DFT results

At the PET-MAD-S 1.6 (machine-learned potential) level, Si2W3 (No. 127) shows an E_form of 0.03 eV per atom.
According to PBEsol, Al4As3B2Sb3 (No. 8) has an E_form of 0.01 eV per atom.
According to PET-OMAD-S (machine-learned potential), Y2PtCu (Amm2) has an E_form of -0.77 eV per atom.
At the r2SCAN level, Ba4Ir3O12Ta (No. 166) shows an E_form of -2.28 eV per atom.